Computed values

| Crystal | Symmetry | Theory | Result |
|---|---|---|---|
| CaRh2GaSi | I4mm | SevenNet-l3i5 (machine-learned potential) | cell volume V (Z = 2) 177.8 Å³; volume per atom 17.78 Å³ |
| trigonal As₂S₆Sn₃ | P3̄ | DFT (PBEsol) | cell volume V 270.4 Å³; number of formula units Z 1 |
| tetragonal AsLa₂O₂ | I4/mmm | DFT (PBEsol) | cell volume V 207.5 Å³; number of atoms in the cell 10 |
| trigonal iron scandium selenide (FeScSe₃) | P3m1 | r²SCAN+rVV10 | cell volume V (5 atoms) 120.3 Å³ |
| metacinnabar (HgS) | - | r²SCAN+rVV10 | cell volume V 204.8 Å³; number of atoms in the cell 8 |
| HfZn3 | P4/mmm | HSE06 hybrid DFT | cell volume V (4 atoms) 65.89 Å³ |
| orthorhombic O₆SiV₄ | Pnma | r²SCAN+U | cell volume V (44 atoms) 431.6 Å³; volume per atom 9.810 Å³ |
| rhombohedral BaO₈S₂Sr | R3̄ | r²SCAN+D3(BJ) | cell volume V (hexagonal axes) 516.5 Å³; number of formula units Z 3 |